PdCu$_5$Zn$_4$ in C2/m / r²SCAN / Re(ε) at 633 nm: -13 / imaginary permittivity ε″ at 633 nm: 6.2
La$_2$V$_2$N$_5$ in C2/m / r²SCAN / Re(ε) at 633 nm: 9.5 / imaginary permittivity ε″ at 633 nm: 3.5
Ba$_4$Pd$_3$Cu in Pmm2 / r²SCAN / Re(ε) at 633 nm: 2.8 / imaginary permittivity ε″ at 633 nm: 11
NiRh$_2$Cu in P4mm / r²SCAN / Re(ε) at 633 nm: -23 / imaginary permittivity ε″ at 633 nm: 26
Nb$_6$AuIn in Pm-3 / r²SCAN / Re(ε) at 633 nm: -6.2 / imaginary permittivity ε″ at 633 nm: 33
NbNi3Al2 in P4/mmm / r²SCAN / Re(ε) at 633 nm: 0.43 / imaginary permittivity ε″ at 633 nm: 9.7
Ni2CuSb in I4/mmm / r²SCAN / Re(ε) at 633 nm: 3.7 / imaginary permittivity ε″ at 633 nm: 5.9
CaRuIrAs$_2$ in I-4m2 / r²SCAN / Re(ε) at 633 nm: 3.8 / imaginary permittivity ε″ at 633 nm: 16